Compound & Space group & Case & Theory & Result \\
\hline
cubic FeNaCs$_{2}$F$_{6}$ & Fm-3m & - & r2SCAN+U shifted to the HSE06 gap & refractive index at long wavelengths 1.54; electronic permittivity 2.37; refractive index at 589 nm 1.55; Abbe number 61; onset of direct absorption at 1 per μm 6.07 eV; calculated onset above band gap 0.76 eV \\
hexagonal InRhGd & P-62m & Mössbauer signal from 155Gd nuclei & r²SCAN & isomer shift against a source in SmPd3 (Gd) 0.29 mm/s; quadrupole coupling (Gd) -1.93 mm/s; field gradient Vzz (Gd) -4.39 ×10²¹ V/m² \\
FGeO$_{3}$P & P2$_{1}$/c & - & r2SCAN+rVV10 & highest phonon frequency 1216 cm-1; highest longitudinal phonon frequency at gamma 1216 cm-1; mean phonon frequency 451 cm-1; Debye temperature of the mean phonon frequency 865 K; widest phonon gap 256 cm-1; zero point energy 83.9 meV/atom \\
trigonal Ta$_{3}$PoI$_{7}$ & P3m1 & - & r2SCAN+rVV10 & electrons per atom (filled shells, Ta 5d) 4.0; band centre from the valence band top (filled shells, Ta 5d) -2.20 eV; electrons per atom (filled shells, Po 6p) 4.1; band centre from the valence band top (filled shells, Po 6p) -2.45 eV; electrons per atom (filled shells, I 5p) 5.2; band centre from the valence band top (filled shells, I 5p) -3.30 eV \\
cubic SnAg$_{2}$Ca & Fm-3m & - & r²SCAN & colour CIELAB (L*) 87; colour CIELAB (a*) -5; colour CIELAB (b*) 3; colour CIELAB (C*) 6 \\
tetragonal MnLiCsS$_{2}$ & I-4m2 & - & r2SCAN shifted to the HSE06 gap & refractive index at long wavelengths 2.03; electronic permittivity 4.11; refractive index at 589 nm 2.10; birefringence at long wavelengths 0.100; birefringence at 589 nm 0.125; Abbe number 20 \\
BaSrMgAs2 & Cmc21 & - & r2SCAN+rVV10 & density 4.40 g/cm³; energy above competing phases -23 meV/atom; cohesive energy 3.72 eV/atom \\
tetragonal Zn$_{2}$IrMn & I4/mmm & - & r2SCAN + SOC & orbital moments (spins along a, Zn) -0.001 μB \\
orthorhombic InGaN$_{2}$ & Pmn2$_{1}$ & - & r²SCAN & volume 13 Å³/atom \\
monoclinic ZnCd$_{3}$Se$_{3}$Te & Cm & - & DD-RSH-CAM & calculated band gap 1.7 eV \\
Mg2Y3Sc & P4/mmm & +1.5% uniaxial strain along [100] & r²SCAN & lattice constant c 12.08 Å; density 3.515 g/cm³; mean distance to the nearest neighbour 3.323 Å; shortest distance from Y to its first shell of neighbours 3.314 Å; longest distance from Y to its first shell of neighbours 4.125 Å; mean transverse strain -0.570 % \\
monoclinic C$_{2}$SO$_{4}$F$_{4}$ & P2$_{1}$/c & - & HSE06 & calculated band gap 8.5 eV \\
I4/m XeIF$_{7}$(001) deposited on Cm AlGa$_{3}$N$_{4}$(010) [wurtzite (11-20)] & - & - & r2SCAN+rVV10 & work of separation 0.190 J/m²; shortest distance across 1.92 Å; interface dipole 0.230 eV \\
triclinic Ga$_{4}$In$_{3}$Zn$_{2}$ & P-1 & - & r²SCAN & colour CIELAB (L*) 92; colour CIELAB (a*) -1; colour CIELAB (b*) -2; colour CIELAB (C*) 2 \\
monoclinic In$_{2}$NiBa$_{8}$ & C2/m & - & r²SCAN & density 4.11 g/cm³ \\
monoclinic Al$_{2}$PtPd$_{8}$ & C2/m & - & r²SCAN & mean Bader basin volume (Pd) 16.5 Å³; mean Bader basin volume (Pt) 17.5 Å³; mean Bader basin volume (Al) 5.8 Å³ \\